DFT results

compound & symmetry & functional & result \\
\hline
monoclinic RbLaSiSe$_4$ & P2$_1$, no. 4 & r²SCAN with spin–orbit coupling & valence spin splitting 8 meV; valence spin splitting coefficient α 0.11 eV Å; conduction spin splitting 3 meV \\
rhombohedral TlCrS$_2$ & R3m, no. 160 & r²SCAN & effective density of valence states at 300 K 1.2e+19 per cm³; distance to the next valence band of its spin 0.70 eV; distance to the valence top of the other spin 0.08 eV \\